Computed values

r²SCAN gives HfRh2P2 (P-3m1) a volume of the unit cell (Z = 1) of 77.38 Å³.

r2SCAN+rVV10 gives ZnSb2 (P212121) a volume of the unit cell (Z = 4) of 319.1 Å³ and a volume per atom of 26.59 Å³.

r2SCAN+SOC gives Hg7Al (Fm-3m) a unit cell volume of 742.8 Å³ and a number of formula units Z of 4.

PET-OMAD-S (machine-learned potential) predicts that WMoRu3Ag3 (Amm2) has a volume of the unit cell (16 atoms) of 239.3 Å³ and a volume per atom of 14.96 Å³.

LDA predicts that ThHf7C8 (Fm-3m) has a volume of the unit cell (Z = 4) of 817.9 Å³ and a volume per atom of 12.78 Å³.

GGA-PBEsol gives YZr3C2S2 (P3m1) a unit-cell volume of 126.2 Å³ and a number of formula units Z of 1.

MACE-MPA-0 (machine-learned potential) gives NiRh2 (Immm) a volume of the unit cell (6 atoms) of 79.59 Å³.

GGA-PBE predicts that ordered AlP0.5As0.5 (P3m1) has a unit-cell volume (4 atoms) of 89.00 Å³.

HSEsol gives ordered Cs2AuP0.5Sb0.5 (Amm2) a cell volume (16 atoms) of 596.5 Å³.

r2SCAN+rVV10 predicts that Ca2CdSb2 (Pnma) has a conventional cell volume of 585.8 Å³ and a number of atoms in the cell of 20.

r²SCAN gives Sc6AuGa5 (Cmmm) a conventional cell volume (Z = 2) of 453.1 Å³ and a volume per atom of 18.88 Å³.

r²SCAN gives Ba4PtAg2 (C2/m) a cell volume of 560.0 Å³, a number of formula units Z of 2 and a volume per atom of 40.00 Å³.

GGA-PBE predicts that PbHfO2S (P4/mmm) has a volume of the unit cell of 88.35 Å³ and a number of formula units Z of 1.

r2SCAN+rVV10 gives Ag3Bi3MnSe8 (R-3m) a unit-cell volume (hexagonal axes) of 1118 Å³ and a number of atoms in the cell of 45.

PET-OMAD-S (machine-learned potential) predicts that ZnCu (R-3m) has a cell volume (hexagonal axes) of 73.86 Å³ and a number of formula units Z of 3.

GGA-PBE gives gallium antimonide a unit-cell volume (8 atoms) of 239.6 Å³.

r²SCAN gives PbIn2SnO6 (R-3) a cell volume V (hexagonal axes, Z = 3) of 475.8 Å³.

r²SCAN predicts that MnF3 (R-3c) has a unit cell volume (hexagonal axes, 24 atoms) of 325.2 Å³.

PET-OMAD-S (machine-learned potential) gives rutile HfO2 (P42/mnm) a unit cell volume of 74.25 Å³ and a number of formula units Z of 2.

LDA gives rock-salt ZrC (Fm-3m) a conventional cell volume (Z = 4) of 99.97 Å³.

r2SCAN+rVV10 gives CuSn2Bi3 (P-3m1) a volume of the unit cell of 379.3 Å³, a number of atoms in the cell of 12 and a volume per atom of 31.61 Å³.

r2SCAN+rVV10 predicts that C10H10Cl2CuN2 (P21/c) has a conventional cell volume (Z = 2) of 531.0 Å³.

vdW-DF-cx gives bismuth monobromide (C2/m) a volume of the conventional unit cell (Z = 8) of 548.5 Å³.

MACE-MPA-0 (machine-learned potential) predicts that AgBiO2 (R-3m) has a cell volume V (hexagonal axes) of 190.8 Å³ and a number of atoms in the cell of 12.